r²SCAN gives the (211) surface of Sc4Ir7Si6 (Im-3m) (ending in half a plane of Sc over Si) a WF of 4.19 eV. r²SCAN predicts that the (101) surface of SrZn4Ge3 (P4/mmm) has a WF of 2.95 eV. r²SCAN+rVV10 predicts that the (0001) surface of Ba2Ni2Cu (R-3m) (ending in Ba over Ni) has a WF of 2.81 eV. HSE predicts that a (100) film of IrZn8 (about 8 Å thick ({110} on the underlying cubic axes)) has a WF of 3.79 eV. r²SCAN gives the (101) surface of La2Cu5Ga3 (Ibam) a WF of 3.66 eV. r²SCAN predicts that the (100) surface of Ni6SnTe2 (I4mm) (7.5 Å film) has a WF of 4.54 eV. MS-PBEl gives the (0001) surface of Ag2Cu3 (R-3m) (film thickness 10.7 Å) a WF of 4.36 eV. r²SCAN gives the (100) surface of SrZn3 (C2/m) (15.2 Å film) a WF of 2.93 eV. r²SCAN predicts that the (10-12) surface of Eu2ZnGe3 (P63/mmc) has a WF of 3.16 eV. r²SCAN gives the (105) surface of Fe3Co7 (P4/mmm) a WF of 4.88 eV. r²SCAN gives the (100) surface of SrMg4Au (Pmma) (terminated by a half-occupied layer of Mg over Mg and SrMgAu) a WF of 3.28 eV. r²SCAN predicts that the (100) surface of SrCa2Ag (Cmcm) (terminated by SrCa2Ag over SrCa2Ag) has a WF of 2.76 eV. r²SCAN predicts that the (100) surface of Ti8PdZn3 (P4/mmm) (terminated by Ti4PdZn over Ti4Zn2) has a WF of 3.57 eV. r²SCAN gives the (011) surface of CrV2O5 (Cmcm) a WF of 4.18 eV. r²SCAN gives the (100) surface of Heusler Co2MnSi (Fm-3m) (ending in 2 Co over MnSi) a WF of 4.16 eV. r²SCAN predicts that the (10-1) surface of Ta2NiP (P21/m) (ending in P over Ta) has a WF of 4.58 eV. r²SCAN predicts that the (10-10) surface of Mo2C (P-31m) (ending in Mo2C over Mo2C) has a WF of 4.31 eV. In experiments on Mo2C (phase not stated), the work function is 4.74 eV. HSE gives the (110) surface of Ir2CoZn (P4mm) (film thickness 7.6 Å) (remark: doubtful) a WF of 4.89 eV. r²SCAN gives the (10-11) surface of Hf2TaB6 (P6/mmm) a WF of 3.67 eV. r²SCAN gives the (10-11) surface of Nb2CAs MAX phase (P6_3/mmc) (terminated by Nb over C) a WF of 3.41 eV. r²SCAN predicts that the (11-1) surface of FeSiB (C2/m) has a WF of 4.94 eV. GGA-PBEsol gives the (1-21) surface of Pd13Al2 (P-1) a WF of 5.18 eV. r²SCAN predicts that the (100) surface of CoSn3 (Cmce) (terminated by 2 Sn over Co) has a WF of 4.30 eV. r²SCAN predicts that the (001) surface of Ag2NiO2 (C2/m) (ending in Ag over O) has a WF of 5.12 eV. GGA-PBEsol predicts that the (110) surface of V2Sn (I4/mmm) (film thickness 11.4 Å) has a WF of 4.57 eV. DFT-LDA predicts that the (110) surface of Mg4Ga2N (I4_1/amd) (film thickness 6.0 Å) has a WF of 3.62 eV. r²SCAN gives the (111) surface of B2 ZrCo (terminated by a half-occupied layer of Co over Zr) a WF of 3.38 eV. r²SCAN predicts that the (110) surface of Cs2Ni3Te4 (Fmmm) (film thickness 8.5 Å) has a WF of 3.54 eV. r²SCAN predicts that the (111) surface of MnRhSb (F-43m) (ending in Mn over Rh) has a WF of 3.68 eV. r²SCAN predicts that the (110) surface of CsCl-type LiHg (Pm-3m) (ending in LiHg over LiHg) has a WF of 3.56 eV. r²SCAN gives the (001) surface of Y4PdNi (C2/c) (film thickness 5.1 Å) a WF of 2.88 eV. r²SCAN predicts that the (10-110) surface of Ti5C4O (R-3m) (terminated by Ti5C4O over Ti5C4O) has a WF of 3.62 eV.